DFT results

At the SevenNet-0 (machine-learned potential) level, wolframite-type TaScO$_4$ (P2/c, No. 13) ((010)-plane biaxial strain: -0.75%) shows a strain-induced change in total energy of 1.181 meV/atom and a mean in-plane normal stress in the tension-positive convention of -2.115 GPa.
At the r2SCAN+SOC level, SnBiRbS$_3$ (P2$_1$/m, No. 11) shows a SOC-induced valence-band spin splitting of 0.00 meV, a valence-band linear Rashba/Dresselhaus spin-splitting coefficient of 0.00 eV Å, a conduction-band spin splitting of 0.00 meV and a conduction-band spin-splitting coefficient α of 0.00 eV Å.